ordered In0.8Al0.2P (R3m) | GFN1-xTB (tight binding) | unit cell volume (hexagonal axes): 762.7 Å³ | number of atoms in the cell: 30
Ge2SnC3 (P3m1) | LDA | unit cell volume (6 atoms): 79.48 Å³
GaRh5P (P4/mmm) | AM05 | unit cell volume (7 atoms): 96.67 Å³
GaZn3AlSe6 (R3m) | LDA | unit cell volume (hexagonal axes, Z = 3): 723.6 Å³
CaMg28Cr2SnO32 (Fmm2) | HSE06 | unit cell volume: 2516 Å³ | number of formula units Z: 4 | volume per atom: 9.830 Å³
rock-salt cadmium telluride | PET-OMAD-S (machine-learned potential) | unit cell volume: 215.3 Å³ | number of atoms in the cell: 8
BeSiP2 (I-42d) | PBEsol | unit cell volume: 264.0 Å³ | number of atoms in the cell: 16 | volume per atom: 16.50 Å³
CuNiS2 (P-4m2) | SCAN+rVV10 | unit cell volume (4 atoms): 66.71 Å³
ordered Rb1.5K0.5MnO3 (P6_3/mcm) | PBE+U | unit cell volume: 364.3 Å³ | number of atoms in the cell: 24
Zr6Hf6Mg2CaLi18N24 (C2/m) | r2SCAN | unit cell volume: 1216 Å³ | number of atoms in the cell: 114
Pd3CuSn8 (Pm-3m) | r2SCAN | unit cell volume: 270.7 Å³ | number of formula units Z: 1
Mo3Al4Mn2BeMgO16 (P3m1) | HSE06 | unit cell volume: 272.4 Å³ | number of formula units Z: 1
Sn2Sb2O7 (P21/c) | PBEsol | unit cell volume (Z = 2): 418.0 Å³
Ti2PbSr3O9 (P-3m1) | MACE-MPA-0 (machine-learned potential) | unit cell volume (15 atoms): 199.7 Å³ | volume per atom: 13.32 Å³
PuScRbCl6 (P-31c) | r²SCAN+rVV10 | unit cell volume: 573.8 Å³ | number of atoms in the cell: 18 | volume per atom: 31.88 Å³
Hf2SnGeO8 (Cmmm) | rSCAN | unit cell volume: 276.8 Å³ | number of formula units Z: 2